{"formula": "Sr₂Pd₄Ge₃Si", "sg": "P4̄m2, tetragonal", "xc": "r²SCAN", "ε_2^inter(3 eV)": 4.3, "ε_2^inter(5 eV)": 6.6}